Computed values

r²SCAN run on orthorhombic Bi2La2O12Ti3 [No. 42] finished: bulk modulus = 99 GPa
r2SCAN+U run on Cr3Mo2O12 [Cm] finished: bulk modulus = 127 GPa
HSE06 run on tetragonal AlBaZn3 [No. 107] finished: bulk modulus = 44 GPa
r²SCAN run on Co2IrPd [P4/mmm] finished: bulk modulus = 217 GPa
r²SCAN run on tetragonal Hf3Rh2V [No. 123] finished: bulk modulus = 160 GPa
r2SCAN+rVV10 run on triclinic C10H10Br2N2O3 [No. 2] finished: bulk modulus = 12 GPa
r2SCAN+rVV10 run on Ge7F16 [Cc] finished: bulk modulus = 24 GPa
r²SCAN run on V5Al2 [C2/m] finished: bulk modulus = 133 GPa
SevenNet-l3i5 (machine-learned potential) run on monoclinic O6Sr3W [No. 12] finished: bulk modulus = 102 GPa
r²SCAN run on double perovskite Ba2HoO6Ru finished: bulk modulus = 153 GPa
r²SCAN run on Sc2Ti2Sb2N [I4/mmm] finished: bulk modulus = 102 GPa
r2SCAN+rVV10 run on orthorhombic C4H3BF2LiNO4 [No. 62] finished: bulk modulus = 17 GPa